Computed values

| formula | space group | theory | k_film(248 nm) | film refractive index at 248 nm |
|---|---|---|---|---|
| copper cobalt aluminum oxide (Cu₃Co₂AlO₆) | #164 | r2SCAN+U with the gap of HSE06, with independent particles | 1.59 | 2.77 |
| scandium hafnium nitride (Sc₄HfN₄) | #87 | r2SCAN, with independent particles | 1.21 | 2.24 |